At the r²SCAN+rVV10 level, the Fm3̄m ZrB₁₂(111)/R3̄m Sr₃P₂O₈(0001) interface (remark: this method failed a lab check: work of separation) shows a work of separation (WoS) of 0.89 J/m^2. At the r²SCAN+rVV10 level, the Pbca HfO₂(010)/C222₁ Y₃TaO₇(010) interface shows a work of separation (WoS) of 1.72 J/m^2, a closest atomic contact across the interface of 1.96 Å and a potential step due to the interface dipole of -0.0625 eV. At the r²SCAN+rVV10 level, the Pnma Co₂Si(001)/R3m GeTe(112̄0) interface (remark: this method failed a lab check: work of separation) shows a work of separation (WoS) of 2.37 J/m^2. At the r²SCAN+rVV10 level, the Fm3̄m Ir(100)/F4̄3m ZnTe(100) interface (remark: this method failed a lab check: work of separation) shows a work of separation (WoS) of 2.93 J/m^2. According to r²SCAN+rVV10, Pa-3 PtP2(100) on P4mm PbTiO3(100) has a work of separation (WoS) of 1.12 J/m^2, a closest atomic contact across the interface of 1.62 Å and a potential step due to the interface dipole of 1.70 eV. According to r²SCAN+rVV10, the Pnma GeSe(001)/F4̄3m GaP(110) interface has a work of separation (WoS) of 0.621 J/m^2, a closest atomic contact across the interface of 2.42 Å and a potential step due to the interface dipole of -0.615 eV. According to r²SCAN+rVV10, the P6₃/mmc Co(0001)/P6/mmm ThNi₂(0001) interface, coincidence cell 2 has a work of separation (WoS) of 4.04 J/m^2, a closest atomic contact across the interface of 2.43 Å and a CPD of 0.510 eV. At the r²SCAN+rVV10 level, the I4̄2d ZnSiAs₂(101)/I4̄2d CuGaSe₂(101) interface, coincidence cell 2 shows an interfacial separation energy per unit area of 0.81 J/m^2, a minimum atom–atom separation across the interface of 2.40 Å and an interface dipole barrier of 0.15 eV. At the r²SCAN+rVV10 level, the P6₃/mmc Ti₂AlN(0001)/Pm3̄n Nb₃Au(110) interface shows a work of separation (WoS) of 4.60 J/m^2, a closest atomic contact across the interface of 2.64 Å and a CPD of 0.71 eV. At the r²SCAN+rVV10 level, the P4₂/mnm MoO₂(001)/R3̄c Al₂O₃(011̄2) interface, coincidence cell 4 (remark: this method failed a lab check: work of separation) shows a work of separation (WoS) of 2.89 J/m^2. According to r²SCAN+rVV10, the P6/mmm AlB₂(101̄2)/I4₁/amd Mo₂N(001) interface has a work of separation (WoS) of 3.38 J/m^2, a closest atomic contact across the interface of 2.18 Å and a CPD of 1.17 eV. According to r²SCAN+rVV10, the Fm3̄m SrTe(100)/F4̄3m SiGe(110) interface has a work of separation (WoS) of 0.51 J/m^2, a closest atomic contact across the interface of 2.67 Å and a potential step due to the interface dipole of -1.40 eV. According to r²SCAN+rVV10, the I4₁md TaAs(101)/P3̄m1 Li₂CeN₂(101̄1) interface (remark: this method failed a lab check: work of separation) has a work of separation (WoS) of 2.08 J/m^2. According to r²SCAN+rVV10, the Fm3̄m K₂SiF₆(110)/Immm CsS(011) interface has a work of separation (WoS) of 0.23 J/m^2, a closest atomic contact across the interface of 2.83 Å and a potential step due to the interface dipole of 0.69 eV. At the r²SCAN+rVV10 level, the Pna2₁ ZnCl₂(010)/I4/mmm K₂HgO₂(001) interface shows a work of separation (WoS) of 0.157 J/m^2, a closest atomic contact across the interface of 3.35 Å and a potential step due to the interface dipole of 0.747 eV. According to r²SCAN+rVV10, the P4̄m2 AlGaAs₂(100) [zincblende (110)]/Pm3̄m BaSnO₃(100) interface, coincidence cell 3 has a work of separation (WoS) of 1.62 J/m^2, a closest atomic contact across the interface of 1.79 Å and a potential step due to the interface dipole of 1.29 eV. At the r²SCAN+rVV10 level, the R3̄m Sr₂NI(0001)/Fm3̄m LiF(100) interface shows a work of separation (WoS) of 0.135 J/m^2, a closest atomic contact across the interface of 3.32 Å and a potential step due to the interface dipole of -0.274 eV. According to r²SCAN+rVV10, P-421m BaS3(001) on P4/nmm Ba2OTe(001) has a work of separation (WoS) of 0.304 J/m^2, a closest atomic contact across the interface of 3.31 Å and a potential step due to the interface dipole of 0.502 eV. According to r²SCAN+rVV10, the R3̄m Bi₄Te₃(101̄4)/R3̄m Ca₂AsI(0001) interface has a work of separation (WoS) of 0.31 J/m^2, a closest atomic contact across the interface of 3.17 Å and a potential step due to the interface dipole of -0.37 eV. At the r²SCAN+rVV10 level, the Fm3̄m GeTe(100)/Ibam Na₃AgO₂(110) interface shows a work of separation (WoS) of 1.05 J/m^2, a closest atomic contact across the interface of 1.85 Å and a potential step due to the interface dipole of 2.65 eV. At the r²SCAN+rVV10 level, Pt(001) deposited on zircon-type ScPO₄(100) (remark: this method failed a lab check: a work of adhesion's change between two substrates) shows an interfacial cleavage energy of 0.820 J/m^2, a work of adhesion (lesser of the work of separation and twice the metal surface energy) of 0.821 J/m^2 and an equilibrium wetting angle θ_eq of 132 degrees. According to r²SCAN+rVV10, the Fm3̄m Au(100)/I4̄ InPS₄(100) interface (remark: this method failed a lab check: work of separation) has a work of separation (WoS) of 0.909 J/m^2. At the r²SCAN+rVV10 level, P4/mmm TiAl(110) on Cc Ga2Se3(010) (remark: this method failed a lab check: work of separation) shows a work of separation (WoS) of 1.45 J/m^2. At the r²SCAN+rVV10 level, the Pnma MoO₃(100)/P4mm PbTiO₃(210) interface shows a work of separation (WoS) of 0.570 J/m^2, a closest atomic contact across the interface of 2.05 Å and a potential step due to the interface dipole of 0.752 eV. According to r²SCAN+rVV10, the P3̄m1 PdTe₂(0001)/R3̄m Bi₂Te₃(0001) interface (remark: this method failed a lab check: work of separation) has a work of separation (WoS) of 0.28 J/m^2. At the r²SCAN+rVV10 level, the P6₃/mmc V₂AlC(0001)/P4/nmm NdSF(001) interface (remark: this method failed a lab check: work of separation) shows a work of separation (WoS) of 2.45 J/m^2. According to r²SCAN+rVV10, Au(001) on Zr-ended CaZrO3(010) (orthorhombic perovskite structure) (remark: this method failed a lab check: a work of adhesion's change between two substrates) has an interfacial cleavage energy of 1.01 J/m^2, a work of adhesion (lesser of the work of separation and twice the metal surface energy) of 1.01 J/m^2 and an equilibrium wetting angle θ_eq of 106 degrees. According to r²SCAN+rVV10, P63mc CdS(11-20) on Fm-3m HoN(100) has a work of separation (WoS) of 0.75 J/m^2, a closest atomic contact across the interface of 2.45 Å and a potential step due to the interface dipole of 1.71 eV. According to r²SCAN+rVV10, the Pbam Bi₂Al₄O₉(100)/P4/nmm LaOF(100) interface has a work of separation (WoS) of 0.94 J/m^2, a closest atomic contact across the interface of 2.18 Å and a potential step due to the interface dipole of 0.05 eV. According to r²SCAN+rVV10, the R3̄ ZnGeO₃(0001)/R3̄c Ga₂O₃(0001) interface has a work of separation (WoS) of 2.04 J/m^2, a closest atomic contact across the interface of 2.14 Å and a potential step due to the interface dipole of -0.57 eV. According to r²SCAN+rVV10, the P6₃/mmc Ti(0001)/P6₃/mmc WSe₂(0001) interface (remark: this method failed a lab check: work of separation) has a work of separation (WoS) of 1.47 J/m^2. According to r²SCAN+rVV10, the Fm3̄m MgSe(100)/Cmc2₁ Rb₂S₃(110) interface has a work of separation (WoS) of 0.309 J/m^2, a closest atomic contact across the interface of 2.57 Å and a potential step due to the interface dipole of 1.31 eV.